Computed values

r²SCAN run on Co1 In1 Lu2 in Fm-3m finished: ΔE_f = -0.3 eV/atom
r2SCAN+rVV10 run on Ca1 P1 Pt1 in P6_3/mmc finished: volume per atom = 20 Å^3/atom